formula; space group; case; method; remark; formation energy [eV/atom]; measured
Na2Si2O5; P21/c; -; r2SCAN; -; -2.7; formation enthalpy = -2.842 eV/atom (β, 298 K, form stable up to 951 K)
WCrB2; No. 38; -; r2SCAN; -; -0.4; -
HgIrBr6; No. 12; -; r²SCAN+rVV10; -; -0.3; -
Ti6Al2O; No. 225; -; MACE-MPA-0 (machine-learned potential); -; -0.8; -
Ge0.889Sn0.111; Fd-3m; random alloy; r2SCAN; -; 0.0; -
Ba2EuCaMg2; No. 139; -; MACE-MPA-0 (machine-learned potential); not the ground state; 0.0; -
K3NaHg2F9; P-3m1; -; r2SCAN; -; -2.3; -
MnCuZnGa; No. 47; -; r2SCAN; -; -0.1; -